Computed values

Crystal & Symmetry & Theory & Remark & Result \\
\hline
Sc6Bi5Te (scandium bismuth telluride) & C2/m & r2SCAN+rVV10 & - & volume of the unit cell (24 atoms) 635.8 Å³ \\
MnV4PtC2 (manganese vanadium platinum carbide) & Immm & MACE-MPA-0 (machine-learned potential) & - & volume of the unit cell 179.6 Å³; number of atoms in the cell 16; volume per atom 11.22 Å³ \\
Hg7S2Se2Te3 & R3m & PET-OMat-S+D3(BJ) (machine-learned potential) & - & volume of the unit cell (hexagonal axes) 1295 Å³; number of formula units Z 3 \\
CsCuSe (cesium copper selenide) & Cmcm & AM05 & doubtful: it relaxed to a cell whose proportions differ from the given one's by over 8% & volume of the unit cell 469.3 Å³; number of atoms in the cell 12 \\
Sr2ZrRuO6 (strontium zirconium ruthenium oxide) & P4/mmm & GGA-PBE & - & volume of the unit cell 135.2 Å³; number of formula units Z 1; volume per atom 13.52 Å³ \\
HgCu3S3Te & P3m1 & MACE-MPA-0 (machine-learned potential) & - & volume of the unit cell (Z = 1) 173.1 Å³; volume per atom 21.64 Å³ \\
K3HgInS4 (potassium mercury indium sulfide) & P212121 & r²SCAN & - & volume of the unit cell (36 atoms) 1044 Å³ \\
BaSrZr2O6 (barium strontium zirconium oxide) & Cmcm & rigid-ion Morse (force field) & - & volume of the unit cell (40 atoms) 580.5 Å³ \\
Mg2WB6 (magnesium tungsten boride) & P6/mmm & GGA-PBE & - & volume of the unit cell (9 atoms) 83.49 Å³ \\
intermetallic TiV & Cmmm & SevenNet-l3i5 (machine-learned potential) & - & volume of the unit cell 60.65 Å³; number of atoms in the cell 4 \\
Hg3SnTe3S & Cm & GGA-PBEsol & - & volume of the unit cell 846.2 Å³; number of atoms in the cell 32 \\
Bi2CuPtO6 & P21/c & r2SCAN+U & - & volume of the unit cell 260.4 Å³; number of formula units Z 2; volume per atom 13.02 Å³ \\
Ag2BeSnTe4 (silver beryllium tin telluride) & I-4 & HSEsol & - & volume of the unit cell (Z = 2) 467.2 Å³; volume per atom 29.20 Å³ \\
BiAlPAs & P-4m2 & PET-MAD-S 1.6 (machine-learned potential) & - & volume of the unit cell 219.4 Å³; number of atoms in the cell 8 \\
Ir2GaB2 & I4/mmm & r²SCAN & - & volume of the unit cell 114.3 Å³; number of formula units Z 2 \\
hcp Tl & - & GGA-PBEsol & - & volume of the unit cell 57.21 Å³; number of atoms in the cell 2; volume per atom 28.60 Å³ \\
LiLu2SbO6 & R3 & HSE & - & volume of the unit cell (hexagonal axes) 386.4 Å³; number of formula units Z 3 \\
Ca3IrAl3Si2 (calcium iridium aluminum silicide) & P-62m & r2SCAN+rVV10 & - & volume of the unit cell (9 atoms) 176.7 Å³ \\
NaAgCu2F8 (sodium silver copper fluoride) & I-4 & r2SCAN+U & - & volume of the unit cell 295.2 Å³; number of formula units Z 2 \\
Na2SO3 & P-3 & AM05 & - & volume of the unit cell (Z = 2) 163.4 Å³; volume per atom 13.62 Å³ \\
BaNiSiGe & Pm & GGA-PBEsol & - & volume of the unit cell 162.4 Å³; number of atoms in the cell 8 \\
Co3Ni2Si10 (cobalt nickel silicide) & C2/m & PET-OMat-S (machine-learned potential) & - & volume of the unit cell (30 atoms) 387.2 Å³ \\
diamond cubic Si & Fd-3m & HISS & - & volume of the unit cell 159.4 Å³; number of atoms in the cell 8 \\
Cd2Cu2SiGe & P-6m2 & GGA-PBEsol & - & volume of the unit cell 100.9 Å³; number of atoms in the cell 6 \\
TiSiO4 & P-6m2 & PET-OMat-S (machine-learned potential) & - & volume of the unit cell 251.2 Å³; number of atoms in the cell 12; volume per atom 20.93 Å³ \\
SiO2 & R32 & r²SCAN & - & volume of the unit cell (hexagonal axes, 27 atoms) 430.4 Å³ \\
KTlFe2I8 (potassium thallium iron iodide) & C2/m & r2SCAN+U+rVV10 & - & volume of the unit cell (24 atoms) 1006 Å³ \\
C36H34CoN2O6 & P-1 & r2SCAN+rVV10 & - & volume of the unit cell (79 atoms) 745.0 Å³ \\
Hf3WCN3 & Amm2 & MACE-MPA-0 (machine-learned potential) & - & volume of the unit cell 182.8 Å³; number of formula units Z 2 \\
TaNbO5 (tantalum niobium oxide) & P21/m & PET-OMAD-S (machine-learned potential) & - & volume of the unit cell (Z = 2) 193.7 Å³ \\
SrCeBr6 (strontium cerium bromide) & C2/c & r2SCAN+rVV10 & - & volume of the unit cell (Z = 4) 1202 Å³; volume per atom 37.56 Å³ \\
LiBa2YSi2 (lithium barium yttrium silicide) & P-4m2 & r2SCAN+rVV10 & - & volume of the unit cell (Z = 1) 177.5 Å³ \\